First-principles data

[r2SCAN+U] NaTiSi2O6 in P-1: vibrational entropy (50 K) = 6 J/(mol K), vibrational entropy (100 K) = 30 J/(mol K), vibrational entropy (200 K) = 94 J/(mol K), vibrational entropy (298 K) = 152 J/(mol K), vibrational entropy (600 K) = 289 J/(mol K), vibrational entropy (1000 K) = 406 J/(mol K)
[r2SCAN+rVV10] CuNi(CN)4 in Cmcm, orthorhombic: vibrational entropy (50 K) = 23 J/(mol K), vibrational entropy (100 K) = 64 J/(mol K), vibrational entropy (200 K) = 141 J/(mol K), vibrational entropy (298 K) = 205 J/(mol K), vibrational entropy (600 K) = 340 J/(mol K), vibrational entropy (1000 K) = 452 J/(mol K)
[r2SCAN] Li2CeMgSe4 in P2/m: vibrational entropy (50 K) = 33.6 J/(mol K), vibrational entropy (100 K) = 105.6 J/(mol K), vibrational entropy (200 K) = 217.6 J/(mol K), vibrational entropy (298 K) = 292.0 J/(mol K), vibrational entropy (600 K) = 428.0 J/(mol K), vibrational entropy (1000 K) = 528.8 J/(mol K)
[r2SCAN] Sc2InS4 in Fd-3m: vibrational entropy (50 K) = 18.9 J/(mol K), vibrational entropy (100 K) = 62.3 J/(mol K), vibrational entropy (200 K) = 146.3 J/(mol K), vibrational entropy (298 K) = 207.2 J/(mol K), vibrational entropy (600 K) = 323.4 J/(mol K), vibrational entropy (1000 K) = 411.6 J/(mol K)
[r2SCAN] Tl3BO3 in P6_3/m, hexagonal: vibrational entropy (50 K) = 57.4 J/(mol K), vibrational entropy (100 K) = 116.2 J/(mol K), vibrational entropy (200 K) = 193.2 J/(mol K), vibrational entropy (298 K) = 245.0 J/(mol K), vibrational entropy (600 K) = 349.3 J/(mol K), vibrational entropy (1000 K) = 433.3 J/(mol K)
[r2SCAN] CaAs2O6 in P6_3/mcm, hexagonal: vibrational entropy (50 K) = 5.4 J/(mol K), vibrational entropy (100 K) = 26.1 J/(mol K), vibrational entropy (200 K) = 80.1 J/(mol K), vibrational entropy (298 K) = 134.1 J/(mol K), vibrational entropy (600 K) = 261.0 J/(mol K), vibrational entropy (1000 K) = 368.1 J/(mol K)
[r2SCAN] NaHoS2 in R-3m, rhombohedral: vibrational entropy (50 K) = 11.6 J/(mol K), vibrational entropy (100 K) = 40.0 J/(mol K), vibrational entropy (200 K) = 91.2 J/(mol K), vibrational entropy (298 K) = 127.2 J/(mol K), vibrational entropy (600 K) = 194.4 J/(mol K), vibrational entropy (1000 K) = 244.8 J/(mol K)
[r2SCAN] Ca5(PO4)3Br in P63/m: vibrational entropy (50 K) = 29 J/(mol K), vibrational entropy (100 K) = 109 J/(mol K), vibrational entropy (200 K) = 275 J/(mol K), vibrational entropy (298 K) = 410 J/(mol K), vibrational entropy (600 K) = 706 J/(mol K), vibrational entropy (1000 K) = 953 J/(mol K)